{"formula": "F2O6P2Th", "sg": "P-3m1, no. 164", "xc": "r²SCAN+rVV10", "single-layer thickness (outermost atoms, center to center) [angstrom]": 6.48, "strain ε of the layer when freed from the bulk [%]": -0.9, "interlayer distance in the bulk crystal [angstrom]": 5.13, "closest atomic contact between neighboring layers [angstrom]": 3.03}
{"formula": "Au2CoF8", "sg": "C2/m, no. 12", "xc": "r²SCAN+U+rVV10", "single-layer thickness (outermost atoms, center to center) [angstrom]": 2.87, "interlayer distance in the bulk crystal [angstrom]": 4.95, "closest atomic contact between neighboring layers [angstrom]": 2.61}